{"formula": "GeSbTe3", "sg": "R-3", "case": "at 600 K", "xc": "r2SCAN+rVV10", "median heat-carrier MFP [nm]": 16, "median speed of heat-carrying phonons [km/s]": 1.5, "median relaxation time τ of the heat carriers [ps]": 9.9}
{"formula": "gallium arsenate (GaAsO4)", "sg": "Pnma", "xc": "r2SCAN+rVV10", "E_form [eV/atom]": -1.70, "expt.": "GaAsO4 (P3121): formation enthalpy -240.6 kcal/mol (298 K)"}
{"formula": "C6NbTi5", "sg": "C2/m", "xc": "DFT (r2SCAN)", "elastic tensor component C44 [GPa]": 207, "elastic tensor component C55 [GPa]": 206, "elastic tensor component C66 [GPa]": 203, "elastic tensor component C15 [GPa]": -4.2, "elastic tensor component C25 [GPa]": 4.9, "elastic tensor component C35 [GPa]": -0.3}
{"formula": "AsCdP", "sg": "I2_12_12_1", "xc": "DFT (r2SCAN)", "energy above the convex hull [meV atom⁻¹]": 30, "E_coh [eV/atom]": 2.59, "density ρ [g/cm3]": 5.06}
{"formula": "AgH4WNS4", "sg": "I-4", "xc": "r2SCAN+D3(BJ)", "minimum optical phonon frequency ω_min at the Γ point (imaginary modes negative) [cm^-1]": -174.2}
{"formula": "BaBi2CaZn", "sg": "Cmc2_1", "xc": "r2SCAN+rVV10", "elastic tensor component C44 [GPa]": 14.0, "elastic tensor component C55 [GPa]": 24.1, "elastic tensor component C66 [GPa]": 38.3}
{"formula": "Ag2O6TeTi", "sg": "R3", "xc": "r2SCAN shifted to the HSE06 gap", "theoretical offset of the absorption onset above the band gap [eV]": 0.38, "photon energy at which the direct absorption coefficient reaches 10 μm⁻¹ [eV]": 3.65, "absorption coefficient at 589 nm from direct transitions [per μm]": 0.00, "maximum theoretical PV efficiency for a 0.5-micrometer-thick absorber (direct absorption only) [%]": 8.1}
{"formula": "TiPt3", "sg": "Pmmn", "xc": "DFT (r2SCAN)", "density ρ [g/cm3]": 17.35, "average nearest-neighbor distance [Å]": 2.739, "a-axis length [Å]": 4.448, "b [Å]": 5.574, "c lattice constant [Å]": 4.888, "average distance from the Ti site to its 12 nearest neighbors [Å]": 2.777}
{"formula": "film of crystalline Ti3WC4 on a-Al2O3, with 2 O/nm² at the interface", "xc": "DFT (r2SCAN)", "remark": "a learned potential made the glass; this method failed its lab check", "metal gate effective work function [eV]": 5.262}
{"formula": "Ge2Hf2Ti", "sg": "P4/mbm", "xc": "DFT (r2SCAN)", "E_form [eV/atom]": -0.76}
{"formula": "Al2Pt3Ti", "sg": "P-3m1", "xc": "DFT (r2SCAN)", "optical dielectric constant (real part, 633 nm)": -4.5, "imaginary part of the dielectric function at 633 nm": 17}
{"formula": "GdHg", "sg": "Pm-3m", "xc": "DFT (r2SCAN)", "Bader volume averaged over Gd sites [Å^3]": 20.3, "Bader volume averaged over Hg sites [Å^3]": 31.6}
{"formula": "CFSc3Se", "sg": "P2_1/m", "xc": "DFT (r2SCAN)", "ρ × λ (worst axis) [×10⁻¹⁶ Ω m²]": 62.7}
{"formula": "Cd2STe", "sg": "P-4m2", "xc": "r2SCAN+rVV10 and r2SCAN", "mean energy of the longitudinal polar phonons [meV]": 29}
{"formula": "Ba2Bi3Zn2", "sg": "Cmcm", "xc": "r2SCAN+rVV10", "plasma frequency [eV]": 3.08, "RMS Fermi velocity [×10⁵ m/s]": 7.03, "product of resistivity and mean free path [×10⁻¹⁶ Ω m²]": 40.5, "lowest free-carrier plasma energy [eV]": 0.73, "largest intraband plasma frequency [eV]": 3.81, "product of resistivity and electron mean free path along the most favourable axis [×10⁻¹⁶ Ω m²]": 25.8}
{"formula": "silver hexafluorogermanate (Ag2GeF6)", "sg": "P2_1/c", "xc": "DFT (r2SCAN)", "electric field gradient Vzz at Ag [×10²¹ V/m²]": -2.68, "asymmetry parameter of the electric field gradient at Ag": 0.74, "electric field gradient Vzz at Ge [×10²¹ V/m²]": -0.41, "asymmetry parameter of the electric field gradient at Ge": 0.85, "modulus of the germanium nuclear quadrupole coupling e²Qq/h [MHz]": 1.95, "position of the highest-frequency peak in the germanium NQR spectrum [MHz]": 0.305}
{"formula": "NaPb", "sg": "I41/acd", "xc": "hybrid DFT (HSE06)", "theoretical smallest valence-to-conduction band separation at the same k-point [eV]": 0.35, "theoretical band gap including spin-orbit coupling [eV]": 0.34, "theoretical min. direct gap (incl. SOC) [eV]": 0.44}
{"formula": "Al4AuNiY2", "sg": "Amm2", "xc": "DFT (r2SCAN)", "yttrium 4d occupation number per atom": 2.2, "yttrium 4d band centre (filled states only, Fermi level at zero) [eV]": -2.42, "nickel 3d occupation number per atom": 8.9, "nickel 3d band centre (filled states only, Fermi level at zero) [eV]": -2.20, "gold 5d occupation number per atom": 9.5, "gold 5d band centre (filled states only, Fermi level at zero) [eV]": -6.22}
{"formula": "Al9Cr2", "sg": "P2_1/c", "xc": "DFT (PBEsol)", "V/N [A^3/atom]": 15.1}
{"formula": "CuFrS3", "sg": "C2/c", "xc": "r2SCAN+rVV10", "V/N [A^3/atom]": 25.1}
{"formula": "TlNd4Te3", "sg": "I4/mmm", "xc": "r2SCAN+rVV10", "elastic shear modulus [GPa]": 33, "tensile modulus [GPa]": 83}
{"formula": "mercury chromium sulfide (HgCr2S4)", "sg": "Fd-3m", "xc": "DFT (r2SCAN)", "remark": "without LO-TO splitting", "highest Γ-point phonon frequency [cm^-1]": 382}
{"formula": "hexagonal GaN (11-20) covered by MgNb2O6 (100)", "xc": "r2SCAN+rVV10", "ideal work of separation [J/m^2]": 1.42, "shortest film–substrate distance [Å]": 2.00, "interface dipole [eV]": -1.89}
{"formula": "K4SiSnZn2", "sg": "Amm2", "xc": "DFT (r2SCAN)", "E_form [eV/atom]": -0.17}
{"formula": "GaIn3Te4", "sg": "I-42m", "xc": "r2SCAN+rVV10", "imaginary dielectric function ε2 (interband only) at 0.5 eV": 0.05, "imaginary dielectric function ε2 (interband only) at 0.75 eV": 0.13, "imaginary dielectric function ε2 (interband only) at 1 eV": 0.99, "imaginary dielectric function ε2 (interband only) at 1.25 eV": 2.2, "imaginary dielectric function ε2 (interband only) at 1.5 eV": 4.2, "imaginary dielectric function ε2 (interband only) at 2 eV": 7.7}
{"formula": "amorphous Si20.2Ta9.8Al4.9O50.8N14.3", "xc": "a learned potential", "density ρ [g/cm3]": 4.048, "number density [atoms/nm³]": 69.998, "mean cationic coordination number": 4.293}
{"formula": "As8BeCd2Zn", "sg": "P-1", "xc": "r2SCAN+rVV10", "density ρ [g/cm3]": 5.22, "formation energy with respect to competing phases [meV atom⁻¹]": 38, "E_coh [eV/atom]": 2.86}
{"formula": "half-Heusler BiMgNi", "sg": "F-43m", "xc": "DFT (r2SCAN)", "plasma frequency ωp [eV]": 5.7, "rms electron speed at EF [×10⁶ m/s]": 0.72, "sum of the spin-up and spin-down DOS at the Fermi energy [per eV per atom]": 0.47, "electron–phonon coupling constant λ": 0.29, "transport EPC parameter": 0.28, "median phonon energy weighted by α_tr²F(ω)/ω [meV]": 17}
{"formula": "BaSr2SnC", "sg": "P4/mmm", "xc": "hybrid DFT (HSE06)", "remark": "without LO-TO splitting", "highest Γ-point phonon frequency [cm^-1]": 383}
{"formula": "beta-silver orthovanadate", "case": "electron carriers", "xc": "HSE06 + spin-orbit coupling", "thermopower at 900 K for a doping level of 1e+18 cm⁻³ [uV/K]": -587, "thermopower at 900 K for a doping level of 1e+19 cm⁻³ [uV/K]": -389, "thermopower at 900 K for a doping level of 1e+20 cm⁻³ [uV/K]": -200, "thermopower at 900 K for a doping level of 1e+21 cm⁻³ [uV/K]": -61}
{"formula": "Ba4FeO8Ta", "sg": "Cmmm", "case": "at 600 K", "xc": "r2SCAN+U", "a-axis lattice thermal conductivity of a single 100 nm grain [W/m-K]": 2.2, "κL ∥ b (within one 100 nm grain) [W/m-K]": 1.4, "lattice thermal conductivity along the c axis within a single 100 nm grain [W/m-K]": 2.1}
{"formula": "AcGeBO5", "sg": "P3121", "xc": "DFT (r2SCAN)", "germanium 4p occupation number per atom": 1.0, "Ge 4p-band center vs. VBM (occupied states) [eV]": -4.08, "boron 2p occupation number per atom": 1.0, "B 2p-band center vs. VBM (occupied states) [eV]": -5.69, "oxygen 2p occupation number per atom": 4.9, "O 2p-band center vs. VBM (occupied states) [eV]": -2.62}